| Compound | Space group | Case | Method | Result |
|---|---|---|---|---|
| NaAlP2O7 | P21/c | electrons | r2SCAN + spin-orbit coupling | thermoelectric power (TEP) at 300 K with doping of 1e+18 per cubic centimetre -405 μV/K; thermoelectric power (TEP) at 300 K with doping of 1e+19 per cubic centimetre -214 μV/K; thermoelectric power (TEP) at 300 K with doping of 1e+20 per cubic centimetre -69 μV/K |
| monoclinic Nb₅MoNiCuB₆ | Cm | - | DFT-r2SCAN | V/N 11.1 Å3/atom |
| monoclinic KHf₄Nb₂N₉ | C2 | - | revTPSS | ΔE_f -1.30 eV per atom |
| monoclinic Zr₉Ga₂C₆ | C2/m | - | DFT-r2SCAN | D_calc 6.20 g/cm^3; energy relative to competing phases 114 meV atom⁻¹; E_coh 6.84 eV per atom; density of states at the Fermi level 0.34 per eV per atom |
| cubic Li₃BiO₄ | I-43m | temperature: 300 | Boltzmann equation in PET-MAD, on a structure that the potential relaxed and DFT didn't | mean relative phonon linewidth at 300 K (BTE, machine-learning potential) 10.97 % |
| orthorhombic indium(III) sulfide | Imm2 | - | r2SCAN + spin-orbit coupling | conductivity-to-relaxation-time ratio (undoped, a direction, 900 K) 0.0049 ×10¹⁸ per Ω m s; intrinsic b-axis conductivity normalised by the relaxation time τ at 900 K 0.0028 ×10¹⁸ per Ω m s; intrinsic σ/τ along c at 900 K 0.0034 ×10¹⁸ per Ω m s |
| monoclinic K₃Np₂HfS₆ | C2/m | - | r2SCAN+rVV10 | 6d-projected local density of states at the Fermi level per eV per neptunium atom 0.78; 5f-projected local density of states at the Fermi level per eV per neptunium atom 0.17; 5d-projected local density of states at the Fermi level per eV per hafnium atom 1.22; 3p-projected local density of states at the Fermi level per eV per sulfur atom 0.074 |
| orthorhombic Ag₃NbSe₂S₂ | Cmm2 | hole carriers | r2SCAN + spin-orbit coupling | maximum PF/τ at 300 K with a Seebeck coefficient of at least 100 μV/K in magnitude 15 ×10¹⁰ W/(m K² s) |
| monoclinic Ba₂SrRhO₆ | C2/m | - | DFT-r2SCAN | incompressibility 110 GPa |
| Na4CdH6 | Cc | - | DFT-r2SCAN | CBM effective mass 1.50 m0 |
| hexagonal hafnium monosulfide | P6₃/mmc | - | DFT-r2SCAN | average Hf Bader charge 1.54 e; average S Bader charge -1.54 e |
| monoclinic Mg₂Sn₂As₃P | C2 | - | r2SCAN's bands fitted to HSE06's (with spin-orbit coupling) | energy gap E_g of the band structure used, at the HSE06+SOC level 1.41 eV |
| Ni4Ta2O9 | P-3c1 | - | r2SCAN+U and HSE06 | position of the strongest infrared absorption band 615 cm-1; intensity of the strongest IR band 2070 km/mol; ΣI_IR 12521 km/mol; ω_LO,max 786 cm-1 |
| La2RhGe | P21/m | - | DFT-r2SCAN | real dielectric function ε_1(633 nm) 2.9; imaginary part of the dielectric function at 633 nm 17 |
| V2Co3Rh3 | Pmmm | - | DFT-r2SCAN | imaginary part of the interband dielectric function at 0.5 eV 66; imaginary part of the interband dielectric function at 0.75 eV 53; imaginary part of the interband dielectric function at 1 eV 49; imaginary part of the interband dielectric function at 1.25 eV 48; imaginary part of the interband dielectric function at 1.5 eV 52; imaginary part of the interband dielectric function at 2 eV 46 |
| (100)-oriented tetragonal WBe₁₂ surface | I4/mmm | WBe₄-terminated, with Be beneath | DFT-r2SCAN | workfunction 5.13 eV |